Simulation summary

r2SCAN+U gives Sr6Co2RuO12 (space group C2/m) a volume per atom of 13 Å³ per atom. DFT (r2SCAN) gives La2Mg4FeRh (space group Amm2) a fractional change in magnetic moment per fractional change in volume of 0.85 and a modulus of hydrostatic compression of 49.1 GPa. DFT-PBEsol predicts that V4ZnC2S (space group P-6m2) has a minimum optical phonon frequency ω_min at the Γ point (imaginary modes negative) of 104.9 cm-1, a phonon contribution to the basal-plane electrical resistivity at 300 K of 37.67 μΩ·cm, a phonon-limited resistivity along the c axis at 300 K of 46.76 μΩ·cm, a λep of 0.420 and an electron mean free path at 300 K of 3.619 nm. r2SCAN + spin-orbit coupling gives Mg2TiTa2N6 (space group C2/m) (remark: The undoped crystal's own electrons and holes change the coefficient by 10 μV/K or more up to 10¹⁸ per cm³ at 900 K, and the second set's often at heavier doping and lower temperature too. Those values hang on the gap, and on giving electrons and holes the same relaxation time. r2SCAN usually makes a gap too narrow. HSE06 gives these bands a gap of 1.65 eV) an intrinsic carrier conc. (T = 600 K) of 2.6e+15 cm^-3 and an intrinsic carrier conc. (T = 900 K) of 1.9e+17 cm^-3. TASK predicts that Ag3AsS3Te (space group R3m) has a conduction-band effective mass of 1.25 m_0. DFT (r2SCAN) gives La2Pt2In (space group P4/mbm) an unscreened free-carrier plasma energy ħω_p of 3.81 eV, a minimum principal-axis bare plasma energy ħω_p,min of 3.66 eV, a lowest plasmon energy of 10.66 eV, a plasmonic figure of merit −ε′/ε″ at 633 nm of 0.02, an opaque-surface solar absorptance α_sol of 43 % and a visible transmittance T_vis at a film thickness of 10 nm of 34 %. r2SCAN+rVV10 gives Cu2ZnAlTe4 (space group I-42m) a DOS at EF with SOC of 0.48 per eV per atom. r2SCAN+D3(BJ) gives beta-white phosphorus (at 1 GPa) a longest P–X distance (X = first-shell neighbor) of 2.195 Å and a relative change in volume ΔV/V0 of -7.582 %.